Simulation summary

| compound | symmetry | functional | estimated energy separation from the Ce³⁺ 5d state to the conduction band minimum [eV] |
|---|---|---|---|
| Lu2MgS4 | Fd-3m | PBEsol, at the ground state's structure | 0.05 |
| Ba₂HfO₄ | I4/mmm | PBEsol, at the ground state's structure | 0.06 |
| K₂Lu(CO₃)(PO₄) | P2₁/m | r2SCAN+U, at the ground state's structure | 0.80 |